Pd2CuAl3 (P4/mmm) was studied in r2SCAN meta-GGA, where its electrons per atom (filled shells, Pd 4d) equals 9.4, its band centre from the Fermi level (filled shells, Pd 4d) equals -4.31 eV, its electrons per atom (filled shells, Cu 3d) equals 9.7, its band centre from the Fermi level (filled shells, Cu 3d) equals -4.22 eV, its electrons per atom (filled shells, Al 3p) equals 2.3 and its band centre from the Fermi level (filled shells, Al 3p) equals -4.49 eV.

NbTaCrO6 (P42nm, #102) was studied in r²SCAN+SOC, where its magnetic anisotropy constant equals 0.15 MJ/m³ and its magnetic anisotropy energy equals 0.047 meV per magnetic atom.

Within r2SCAN meta-GGA, InPdNiMg (F-43m, #216) is found to have a plasma frequency of 7.03 eV, a rms Fermi velocity of 7.98 ×10⁵ m/s and a resistivity times mean free path of 8.10 ×10⁻¹⁶ Ω m².

amorphous Ge46Te28Se26 was studied in r²SCAN with HSE06's shift (remark: a learned potential made the glass), where its refractive index at 1550 nm equals 4.155.